{"compound": "SrAs2O6", "space_group": "P-31m", "method": "LDA", "cell volume V (Z = 1) [Å³]": 109.9, "volume per atom [Å³]": 12.21}
{"compound": "alpha-zirconium monosilicide", "space_group": "Pnma", "method": "PET-MAD (a learned potential that was trained on r2SCAN), at its own relaxed structure and not DFT's", "unit cell volume (Z = 4) [Å³]": 141.6, "volume per atom [Å³]": 17.70}